Computed values

When 1T-platinum diselenide (P-3m1) is calculated with r2SCAN+rVV10, the total spin moment per formula unit is 0.00 μB.
We ran LDA on lithium thallium iodide (LiTlI2) (I4/mcm) and found that its total spin moment per formula unit is 0.00 μB.
We ran r2SCAN+rVV10 on nickel gallium arsenide (Ni3GaAs3) (Pmn2_1) and found that its total spin moment per formula unit is 0.00 μB.
We ran PBEsol on K2MnCl4Br2 (I4/mmm) (remark: another spin order may be lower) and found that its total spin moment per formula unit is 3.00 μB.
When manganese bismuth arsenide (Mn4Bi3As) (P-6m2) is calculated with r2SCAN (remark: the magnetic order is undecided), the total spin moment per formula unit is 0.00 μB.
We ran rev-vdW-DF2 on Ag2MoBr6 (R-3) and found that its total spin moment per formula unit is 2.00 μB.
We ran r2SCAN+rVV10 on Ba2SbBr (R-3m) and found that its total spin moment per formula unit is 0.00 μB.
We ran r2SCAN on Ba2Ac2Si2O9 (P21/c) and found that its total spin moment per formula unit is 0.00 μB.
When Heusler Pd2MnSn is calculated with r2SCAN, the total spin moment per formula unit is 4.38 μB.
We ran r2SCAN on nickel palladium fluoride (NiPdF4) (P2_1/c) and found that its total spin moment per formula unit is 0.00 μB.
When RuCo2GeSi2 (P4mm) is calculated with r2SCAN (remark: another spin order may be lower), the total spin moment per formula unit is 1.85 μB.
We ran r2SCAN on the Li-Sr-Co-Al compound Li7SrCo10Al12 (Amm2) and found that its total spin moment per formula unit is 0.00 μB.
When lanthanum iridium boride (LaIr2B3) (P6/mmm) is calculated with r2SCAN, the total spin moment per formula unit is 0.00 μB.
When Li2Be3GeN4 (P-3m1) is calculated with r2SCAN, the total spin moment per formula unit is 0.00 μB.
We ran r2SCAN+rVV10 on Ba3P4 (Fdd2) and found that its total spin moment per formula unit is 0.00 μB.
When the Mn-Co compound Mn3Co2 (R-3m) is calculated with r2SCAN, the total spin moment per formula unit is 0.00 μB.
When praseodymium nickel phosphide (Pr2Ni3P4) (P-4m2) is calculated with r2SCAN (remark: 4f moments left out), the total spin moment per formula unit is 0.00 μB.
When lead lanthanum oxide (Pb2La2O7) (Imma) is calculated with r2SCAN, the total spin moment per formula unit is 0.00 μB.
When magnesium zirconium nitride (MgZrN2) (R3m) is calculated with r2SCAN, the total spin moment per formula unit is 0.00 μB.
We ran r2SCAN on thallium manganese selenide (Tl2Mn3Se4) (P4_2/mcm) and found that its total spin moment per formula unit is 0.00 μB.
We ran r2SCAN+rVV10 on lead lutetium bismuth telluride (PbLu4Bi7Te18) (P-3m1) and found that its total spin moment per formula unit is 0.00 μB.
When GdAgOSe (P4/nmm) is calculated with rMS-RPBEl (remark: another spin order may be lower), the total spin moment per formula unit is 7.0 μB.
When the Hf-Fe-Co-Ni compound HfFeCoNi (Pmm2) is calculated with PBEsol (remark: another spin order may be lower), the total spin moment per formula unit is 3.60 μB.
When copper aluminum chromium oxide (Cu2AlCrO4) (P-3m1) is calculated with r2SCAN+U, the total spin moment per formula unit is 0.00 μB.